Computed values

Task: estimate the rev-vdW-DF2 result for Na2Ba6PN (P-3m1) (remark: doubtful: it includes the strain energy of another functional's geometry).
Answer: mixing energy relative to NaBa3N and NaBa3P in the P63/mmc structure 22.93 meV/atom

Q: What does r²SCAN+rVV10 give for monoclinic CsThS3 (C2/m)?
A: The electron effective mass mn* (density of states) is 1.4 m_0, the conduction-band effective DOS at room temperature is 4.1e+19 cm^-3, the energy offset of the second conduction band from the first is 0.51 eV, the hole mass is 4.3 m_0, the hole density-of-states effective mass is 5.0 m_0 and the effective density of states in the valence band at room temperature is 2.8e+20 cm^-3.

Q: What does r²SCAN give for orthorhombic Mg2SiO4 (Cmc21)?
A: The density is 3.85 g/cc, the energy above the convex hull of competing phases is 208 meV/atom and the energy of cohesion is 5.65 eV/atom.
In the lab, Mg2SiO4 (olivine, Pnma) shows a density of 3.21 g/cm³.

Q: What does HSE06+BSE give for orthorhombic CsMgZn3As3 (Pmm2)?
A: The median photon energy hν for optical transitions is 3.791 eV.

Task: estimate the r²SCAN+rVV10 result for monoclinic InAl2As3 (Cc).
Answer: volume per atom 24.3 A^3/atom

Q: What does r²SCAN+rVV10 give for tetragonal BaSr2BiN (P4/mmm)?
A: The avg. Bader charge (Ba) is 1.21 e, the avg. Bader charge (Sr) is 1.37 e, the avg. Bader charge (Bi) is -1.96 e and the avg. Bader charge (N) is -1.99 e.

Task: estimate the r²SCAN result for an Au-on-Pt substitution (Au_Pt) in hexagonal LaPtPdIn (P-6m2) (1 out of 8).
Answer: ΔE_sub 0.53 eV

Q: What does PET-OMat-S (machine-learned potential) give for cubic Pt7Ge (Fm-3m) (uniaxial [110] strain of -2%)?
A: The ΔE vs. the undeformed cell is 2.656 meV/atom and the σ (uniaxial, tension positive) is -3.092 GPa.

Task: estimate the r²SCAN+rVV10 result for Y6Sb3AsS2 (C2/m).
Answer: elastic constant C11 136 GPa, elastic constant C12 38.4 GPa, elastic constant C13 55.2 GPa, elastic constant C22 136 GPa, elastic constant C23 55.3 GPa and elastic constant C33 125 GPa

Q: What does r²SCAN give for monoclinic SiC (Cm) (pressurized to 3 GPa)?
A: The average DOS within approximately ±0.2 eV of the Fermi level is 0.147 states/eV per atom.

Q: What does r²SCAN give for orthorhombic Ni3Cu (Pmmm)?
A: The density of states at the Fermi level is 1.08 per eV per atom.

Q: What does r²SCAN give for hexagonal Sr2AuGa3 (P-6m2)?
A: The unscreened plasma energy of the conduction electrons is 4.28 eV, the smallest principal Drude plasma energy ħω_p is 2.78 eV, the lowest-energy plasmon is 11.44 eV, the solar absorptance of an opaque sample is 45 %, the visible light transmittance of a 10 nm film is 24 % and the spectral extent of optical hyperbolicity is 0.00 eV.

Task: estimate the r²SCAN result for orthorhombic BaPt5Ge3 (Cmcm).
Answer: nearest-neighbour Pt–Ge distance 2.38 Å and nearest-neighbour Ba–Ge distance 3.45 Å

Task: estimate the r²SCAN + SOC result for CaMgIn4S8 (R3m) (remark: The undoped crystal's own electrons and holes change the coefficient by 10 μV/K or more up to 10¹⁸ per cm³ at 900 K, and the second set's often at heavier doping and lower temperature too. Those values hang on the gap, and on giving electrons and holes the same relaxation time. r2SCAN usually makes a gap too narrow. HSE06 gives these bands a gap of 1.52 eV).
Answer: intrinsic carrier conc. (T = 600 K) 1.2e+15 cm^-3 and intrinsic carrier conc. (T = 900 K) 9.4e+16 cm^-3

Q: What does r²SCAN+rVV10 shifted to the HSE06 gap give for triclinic C14H15Cl2HgN3 (P-1)?
A: The calculated absorption edge offset above Eg is 0.04 eV, the direct absorption onset at α = 10 μm⁻¹ is 2.55 eV, the α at 589 nm (direct transitions only) is 0.00 per μm and the ideal solar cell efficiency for a 0.5 μm thick absorber with direct absorption only is 11.4 %.

Q: What does r²SCAN give for Mn2CrVSe6 (R3)?
A: The elastic constant C11 is 123 GPa, the elastic constant C12 is 54.4 GPa, the elastic constant C13 is 58.3 GPa, the elastic constant C33 is 109 GPa, the elastic constant C44 is 37.5 GPa and the elastic constant C14 is -5.8 GPa.